Simulation summary

Compound	Space group	Theory	Result
NaSc2NbO6	R3	HSE06	cell volume V (hexagonal axes, 30 atoms) 363.3 Å³
Pb4GeS3Se2	I4mm	r2SCAN	cell volume V (Z = 2) 540.9 Å³
Ba2CdAs2	Cmc21, no. 36	PET-OMat-S+D3(BJ) (machine-learned potential)	cell volume V 644.6 Å³; number of formula units Z 4
cubic perovskite barium lithium fluoride	-	r2SCAN	cell volume V 63.15 Å³; number of formula units Z 1
Nb2VN3	R32, no. 155	r2SCAN	cell volume V (hexagonal axes, Z = 3) 182.7 Å³
Y3Te2	P-3m1, no. 164	r²SCAN+rVV10	cell volume V (5 atoms) 153.5 Å³
ReO3-type calcium zirconium hexafluoride	-	HSEsol	cell volume V (Z = 4) 609.3 Å³
TaSnS4	P-6m2, no. 187	rev-vdW-DF2	cell volume V (6 atoms) 125.1 Å³